Simulation summary

PdPO₄·H₂O in C2/c was studied in r2SCAN meta-GGA, where its effective mass mn* for electrons 4° away from [101] equals 1.9 m_0, its electron effective mass along the b axis equals 12 m_0 and its effective mass mn* for electrons 9° away from [101̄] equals 17 m_0.
C₁₀H₁₂O₂S₄W in P1̄ was studied in r²SCAN+rVV10, where its effective mass mn* for electrons 10° away from [11̄1̄] equals 3.6 m_0 and its effective mass mn* for electrons 30° away from [111] equals 8.0 m_0.
Within r²SCAN+rVV10, InSbS₃ in C2/m is found to have an electron effective mass along the b axis of 0.28 m_0, an electron effective mass me* at 22° from c of 0.64 m_0 and an effective mass mn* for electrons 6° away from [101] of 1.6 m_0.
TaAuS₃ in Pnma was studied in r2SCAN meta-GGA, where its electron effective mass along the b axis equals 0.88 m_0, its effective electron mass in the a direction equals 1.7 m_0 and its electron effective mass along c equals 7.0 m_0.
ZnCuBr₄ in I4̄ was studied in r²SCAN+rVV10, where its electron effective mass in the ab plane equals 6.7 m_0 and its electron effective mass along c equals 3.7 m_0.
C30H32N6NiO4P2S4 in P-1 was studied in r²SCAN+rVV10, where its effective electron mass in the a direction equals 21 m_0.
NaWO2(PO4) in P21/c was studied in r2SCAN meta-GGA, where its electron effective mass at 2° from the a axis equals 4.0 m_0, its electron effective mass along the b axis equals 13 m_0 and its electron m* at 2° relative to the a–b plane normal equals 24 m_0.
AgLaCaTeSe₂ in Cmcm was studied in r²SCAN+rVV10, where its effective electron mass in the a direction equals 0.49 m_0, its electron effective mass along c equals 1.3 m_0 and its electron effective mass along the b axis equals 2.2 m_0.
Pb5Zr2Ti3O15 in Pmm2 was studied in r2SCAN meta-GGA, where its effective electron mass in the a direction equals 1.1 m_0 and its electron effective mass along the b axis equals 13 m_0.
K2Pd3Te4 in Fmmm was studied in r²SCAN+rVV10, where its effective electron mass in the a direction equals 0.31 m_0, its electron effective mass along c equals 0.39 m_0 and its electron effective mass along the b axis equals 0.80 m_0.
scheelite-type SmAsO₄ was studied in r2SCAN meta-GGA, where its electron effective mass in the ab plane equals 0.51 m_0 and its electron effective mass along c equals 0.58 m_0.
Ag₄K₂S₃ in C2/m was studied in r2SCAN meta-GGA, where its electron effective mass along the b axis equals 0.24 m_0, its effective mass mn* for electrons 16° away from [101̄] equals 0.37 m_0 and its effective mass mn* for electrons 9° away from [101] equals 0.51 m_0.
Within r2SCAN meta-GGA, Ra3Sc2UO9 in P-3m1 is found to have an electron effective mass along c of 25 m_0.
Within r²SCAN+U, OsCoCaO₆ in P312 is found to have an electron effective mass in the ab plane of 6.3 m_0 and an electron effective mass along c of 14 m_0.
Within r²SCAN+rVV10, C₂₀H₄₀Ag₂N₂O₆S₈ in P1̄ is found to have an electron effective mass at 13° from the a axis of 10 m_0 and an effective mass mn* for electrons 5° away from [111] of 15 m_0.
MnMgKCl₅ in C2/c was studied in r²SCAN+U+rVV10, where its electron effective mass along c equals 2.5 m_0, its electron effective mass along the b axis equals 4.2 m_0 and its electron effective mass perpendicular to the bc plane equals 6.6 m_0.